When AlCuBe2Te4 [I-42m] (at a pressure of 4.5 GPa) is calculated with GGA-PBEsol (remark: without LO-TO splitting), the top optical phonon is 509 cm⁻¹. We ran GGA-PBEsol on Ag3AuTeSe [R3] (+0.8% biaxial strain in the (0001) plane) (remark: without LO-TO splitting) and found that its top optical phonon is 197 cm⁻¹. When Bi2Si2O7 [C2/m] is calculated with SevenNet-0+D3(BJ) (machine-learned potential) (remark: without LO-TO splitting), the top optical phonon is 1011 cm⁻¹. We ran r2SCAN+U+rVV10 on CoO2F2 [P2/c] (remark: without LO-TO splitting) and found that its top optical phonon is 1615 cm⁻¹. When lithium aluminum telluride [I-42d] is calculated with GGA-PBEsol (remark: without LO-TO splitting), the top optical phonon is 336 cm⁻¹. When AgPtEuGe2 [I-4m2] is calculated with SevenNet-0 (machine-learned potential) (remark: not the ground state; without LO-TO splitting), the top optical phonon is 199 cm⁻¹. We ran r²SCAN on Sr2Si2O5(OH)2·H2O [Fdd2] (remark: without LO-TO splitting) and found that its top optical phonon is 3196 cm⁻¹. When ZnSr2Te2F2 [P-4m2] is calculated with SevenNet-0+D3(BJ) (machine-learned potential) (remark: without LO-TO splitting), the top optical phonon is 259 cm⁻¹.